First-principles data

| Compound | Symmetry | Functional | Result |
|---|---|---|---|
| Sc2Mn3Ir | C2/m, no. 12 | r2SCAN meta-GGA | density of states at the Fermi energy including spin-orbit interaction 0.75 per eV per atom; E_coh (SOC) 4.49 eV per atom |
| Hf3Mn3Ge2Si | P-62m, no. 189 | r2SCAN meta-GGA | density of states at the Fermi energy including spin-orbit interaction 0.37 per eV per atom |
| Ag2Au2Bi | C2/m, no. 12 | r2SCAN meta-GGA | density of states at the Fermi energy including spin-orbit interaction 0.24 per eV per atom |
| Nb2TeSe3 | P3m1, no. 156 | r2SCAN+rVV10 | density of states at the Fermi energy including spin-orbit interaction 0.39 per eV per atom |